Calculations on Mn3Nb2Ta [No. 123] with PBEsol yield a unit cell volume (Z = 1) of 83.20 Å³.
With PBEsol, we obtain for Mg3In [I4/mmm] a cell volume (8 atoms) of 177.8 Å³.
With LDA, we obtain for NbVW2 [F-43m] a volume of the unit cell (Z = 4) of 242.5 Å³ and a volume per atom of 15.16 Å³.
Calculations on CaLuO4V [No. 39] with PBE+U yield a cell volume V of 348.3 Å³ and a number of atoms in the cell of 28.
With r2SCAN+rVV10, we obtain for Be3Se2Te [No. 9] a unit cell volume (Z = 4) of 450.2 Å³.
With PBEsol, we obtain for As3B4P [No. 215] a unit cell volume (8 atoms) of 104.8 Å³.
With r2SCAN, we obtain for BeO4Tm2 [No. 62] a cell volume (28 atoms) of 346.4 Å³.
Calculations on chalcopyrite AlGaN2 with PBEsol yield a unit-cell volume of 174.7 Å³ and a number of formula units Z of 4.
With PBE, we obtain for AlBN2 [No. 8] a cell volume (16 atoms) of 141.5 Å³.
Calculations on Ca2GaSi3 [No. 160] with r2SCAN yield a cell volume (hexagonal axes) of 403.6 Å³, a number of atoms in the cell of 18 and a volume per atom of 22.42 Å³.
With r2SCAN, we obtain for Sr6Pt(CN2)2N3 [P21212] a cell volume V (Z = 2) of 562.2 Å³.
Calculations on MgZr6Cd [P4/mmm] with r2SCAN+rVV10 yield a unit-cell volume (8 atoms) of 180.3 Å³.
With PBEsol, we obtain for Ba2F6Ni [No. 164] a unit-cell volume (9 atoms) of 125.9 Å³.
Calculations on GeSi2Sn [No. 42] with PET-OMAD-S (machine-learned potential) yield a conventional cell volume of 404.1 Å³ and a number of formula units Z of 4.
With r2SCAN, we obtain for Na2MgSnS4 [P2/m] a unit-cell volume (8 atoms) of 162.2 Å³.
With rev-vdW-DF2, we obtain for Ge2SnS2Se4 [P3m1] a conventional cell volume (Z = 1) of 209.3 Å³.